Calculated properties

Pd$_6$Pt$_2$In (space group Immm) by SevenNet-0 (machine-learned potential) → VRH shear modulus G 35.19 GPa, aggregate Young's modulus Y (VRH) 98.72 GPa, ω$_{max}$(Γ) of the simulation cell 154.0 cm⁻¹, alloy formation enthalpy from the I4/mmm parent compounds Pt$_8$In and Pd$_8$In -8.391 meV per atom, Poisson's ratio (Voigt–Reuss–Hill average) 0.403, polycrystalline longitudinal elastic wave velocity v$_l$ 4.063 km/s
MnSiB (space group P2$_1$/m), (0 1 1) facet by r2SCAN meta-GGA → surface energy σ 2.11 J m⁻²